DFT (LDA) predicts that TiMo<sub>2</sub>S<sub>3</sub>Se<sub>3</sub> in P3m1 (remark: doubtful: it includes the strain energy of another functional's geometry) has a heat of formation of -0.82 eV per atom.
PET-OMAD-S (machine-learned potential) predicts that MoSi<sub>2</sub>C<sub>3</sub> in I-4m2 has a heat of formation of 0.17 eV per atom.
DFT (r2SCAN) predicts that SnCu<sub>14</sub>Mn in P4/mmm has a heat of formation of 0.02 eV per atom.
r2SCAN+rVV10 gives C<sub>4</sub>H<sub>12</sub>BKO<sub>12</sub>Sr in P1 a heat of formation of -1.37 eV per atom.
r2SCAN+rVV10 predicts that TlBiSn6Te8 in Fm-3m has a heat of formation of -0.29 eV per atom.
DFT (r2SCAN) gives ZnTa2O6 in Pbcn a heat of formation of -2.79 eV per atom.
DFT (r2SCAN) predicts that AlNb<sub>2</sub>Ti<sub>3</sub> in P-3m1 has a heat of formation of -0.14 eV per atom.
hybrid DFT (HSE06) predicts that Ti<sub>2</sub>Sc<sub>2</sub>LiN<sub>5</sub> in P4<sub>2</sub>/n has a heat of formation of -1.70 eV per atom.
SevenNet-0 (machine-learned potential) gives ordered Cd<sub>0.25</sub>Hg<sub>0.25</sub>Zn<sub>0.5</sub>Te in Cm a heat of formation of -0.41 eV per atom.
r2SCAN+rVV10 predicts that Bi<sub>2</sub>Cs<sub>3</sub>P<sub>3</sub>S<sub>12</sub> in P2<sub>1</sub>/c has a heat of formation of -0.78 eV per atom.
DFT (r2SCAN) gives Bi3NF6 in Pbcm a heat of formation of -2.02 eV per atom.
DFT (r2SCAN) gives Sn<sub>2</sub>InMg<sub>6</sub> in Immm a heat of formation of -0.09 eV per atom.